Computed values

* InGa₂Sb₃ (Imm2): PET-MAD-S 1.6 (machine-learned potential) unit cell volume (Z = 2) 370.1 Å³, volume per atom 30.84 Å³
* Ca₄HgPb₂ (R3̄m): N12 unit cell volume (hexagonal axes, Z = 3) 665.9 Å³
* Sr₂NI (strontium nitride iodide) (R3̄m): GGA-PBEsol unit cell volume (hexagonal axes) 312.5 Å³, number of atoms in the cell 12, volume per atom 26.04 Å³
* Ca₂IrO₄ (P4/mmm): GGA-PBEsol unit cell volume 92.76 Å³, number of atoms in the cell 7
* CsRbPb2Cl6 (P4/mmm): GGA-PBEsol unit cell volume 351.4 Å³, number of formula units Z 1
* LaYAl₂ (Imm2): r²SCAN unit cell volume (Z = 2) 205.5 Å³, volume per atom 25.69 Å³
* Ta₃Zr₃Sb₂ (Pmm2): GGA-PBE unit cell volume 161.8 Å³, number of atoms in the cell 8, volume per atom 20.22 Å³
* Sc2Sn7 (Immm): r²SCAN unit cell volume 906.1 Å³, number of atoms in the cell 36